Computed values

rhombohedral magnesium silicon nitride (R-3m, no. 166), (11-20)-oriented surface, d_slab = 7.1 Å by r2SCAN meta-GGA => mean distance to the nearest neighbour 1.888 Å, distance between the film's outermost nuclei 5.960 Å, shortest distance between two atoms 1.778 Å
TaSi2C3 (I-4m2), on the lattice of TiSi2C3 by DFT (PBEsol) => mean distance to the nearest neighbour 1.909 Å, mean distance from the Ta site to its 4 nearest neighbours 2.047 Å